Ti2WAl3 (space group P2/m)
functional: PBEsol
unit cell volume (6 atoms): 92.41 Å³
volume per atom: 15.40 Å³

GdCu<sub>6</sub>O<sub>8</sub>Cl (space group No. 225)
functional: r2SCAN+U
unit cell volume: 788.5 Å³
number of formula units Z: 4
volume per atom: 12.32 Å³

BaPdS<sub>2</sub> (space group No. 141)
functional: r2SCAN+rVV10
unit cell volume: 732.8 Å³
number of formula units Z: 8

MoAs2 (space group P63/mmc)
functional: MACE-MPA-0 (machine-learned potential)
remark: doubtful: it relaxed to a cell whose proportions differ from the given one's by over 8%
unit cell volume (Z = 2): 111.9 Å³
volume per atom: 18.65 Å³

Sn2TiSiO8 (space group Pm)
functional: PBE
unit cell volume (Z = 1): 131.5 Å³

ordered Hf<sub>0.75</sub>Zr<sub>0.25</sub>SiO<sub>4</sub> (space group No. 115)
functional: r²SCAN
unit cell volume: 259.7 Å³
number of atoms in the cell: 24

D019 WIr<sub>3</sub>
functional: PBEsol
unit cell volume (Z = 2): 114.4 Å³
volume per atom: 14.30 Å³

W6PbGe2P3 (space group Cmm2)
functional: r²SCAN
unit cell volume (24 atoms): 379.6 Å³
volume per atom: 15.82 Å³

Hg5Zn3S4Se4 (space group Cm)
functional: Stillinger-Weber (force field)
unit cell volume: 783.0 Å³
number of formula units Z: 2
volume per atom: 24.47 Å³

La<sub>2</sub>PdSiO<sub>6</sub> (space group No. 62)
functional: r²SCAN
unit cell volume (40 atoms): 574.0 Å³
volume per atom: 14.35 Å³

CoPtAl<sub>2</sub> (space group No. 146)
functional: PBEsol
unit cell volume (hexagonal axes, 48 atoms): 632.1 Å³
volume per atom: 13.17 Å³

Ba<sub>2</sub>TiO<sub>4</sub> (space group No. 139)
functional: PET-MAD-S 1.6 (machine-learned potential)
unit cell volume: 213.6 Å³
number of atoms in the cell: 14
volume per atom: 15.26 Å³

cristobalite-like GeSe<sub>2</sub> (space group No. 122)
functional: GAM
unit cell volume: 366.9 Å³
number of formula units Z: 4
volume per atom: 30.58 Å³

BaCuSF (space group No. 129)
functional: PBEsol
unit cell volume: 145.9 Å³
number of atoms in the cell: 8
volume per atom: 18.24 Å³

NiPdZn<sub>5</sub> (space group No. 123)
functional: r²SCAN
unit cell volume: 99.45 Å³
number of atoms in the cell: 7

CoVO<sub>4</sub> (space group No. 65)
functional: r²SCAN
unit cell volume (12 atoms): 108.5 Å³

Ca<sub>3</sub>MgTe<sub>4</sub> (space group No. 221)
functional: vdW-DF3-opt2
unit cell volume (Z = 1): 243.9 Å³
volume per atom: 30.49 Å³

PtAuNi2Si2 (space group P3m1)
functional: N12
unit cell volume: 81.39 Å³
number of formula units Z: 1

Ag<sub>3</sub>PS<sub>4</sub> (space group No. 215)
functional: PET-OMAD-S (machine-learned potential)
unit cell volume: 167.1 Å³
number of atoms in the cell: 8

NaSr<sub>3</sub>SbO<sub>6</sub> (space group No. 167)
functional: r²SCAN
unit cell volume (hexagonal axes): 959.0 Å³
number of atoms in the cell: 66

Sc<sub>3</sub>InN<sub>4</sub> (space group No. 221)
functional: LDA
unit cell volume: 90.33 Å³
number of formula units Z: 1

Mo2As2P (space group Amm2)
functional: PBEsol
unit cell volume: 165.7 Å³
number of atoms in the cell: 10

ordered FeSn<sub>0.25</sub>Si<sub>0.75</sub> (space group No. 146)
functional: SevenNet-0 (machine-learned potential)
unit cell volume (hexagonal axes, 24 atoms): 301.4 Å³

HfTiZn (space group No. 129)
functional: optB88-vdW
unit cell volume (Z = 2): 108.1 Å³

Mn3Ge (space group P42/n)
functional: r²SCAN
unit cell volume (Z = 8): 475.8 Å³

LiLaSb<sub>2</sub> (space group No. 129)
functional: PBEsol
unit cell volume (8 atoms): 204.8 Å³

LaZnTl (space group No. 194)
functional: MACE-MPA-0 (machine-learned potential)
unit cell volume (Z = 2): 154.7 Å³
volume per atom: 25.79 Å³

Cu<sub>5</sub>Si<sub>2</sub> (space group No. 11)
functional: r²SCAN
unit cell volume: 164.1 Å³
number of formula units Z: 2

Tl<sub>2</sub>CeBiSe<sub>4</sub> (space group No. 10)
functional: r2SCAN+rVV10
unit cell volume (Z = 1): 242.2 Å³

Lu<sub>5</sub>NiPb<sub>3</sub> (space group No. 193)
functional: r²SCAN
unit cell volume (18 atoms): 450.0 Å³
volume per atom: 25.00 Å³

ordered Ge<sub>0.5</sub>Si<sub>0.5</sub>Cl<sub>2</sub> (space group No. 38)
functional: r2SCAN+rVV10
unit cell volume (12 atoms): 355.6 Å³
volume per atom: 29.63 Å³

δ-AuSn
functional: WC
unit cell volume: 92.06 Å³
number of formula units Z: 2